We ran MACE-MPA-0 (machine-learned potential) on HgZnSi₂O₆ [P3m1] and found that its elastic constant C11 is -3694 GPa, its elastic constant C12 is 4026 GPa, its elastic constant C13 is 129.6 GPa, its elastic constant C33 is 331.2 GPa and its elastic constant C44 is -17.61 GPa.
We ran GFN1-xTB (tight binding) on In4P2AsSb [I-42m] and found that its elastic constant C11 is 74.73 GPa, its elastic constant C12 is 52.61 GPa, its elastic constant C13 is 51.53 GPa, its elastic constant C33 is 72.75 GPa and its elastic constant C44 is 0.01 GPa.